Computed values

Q: What does PET-OMat-S (machine-learned potential) give for Sn3Pb3S2Te4 (Pm) (+1% uniaxial strain along [100])?
A: The strain energy is 0.294 meV/atom and the uniaxial stress (tension positive) is 0.304 GPa.

Q: What does SCAN+rVV10 give for AgCuZnSiTe4 (I-4)?
A: The E<sub>form</sub> is -0.14 eV per atom.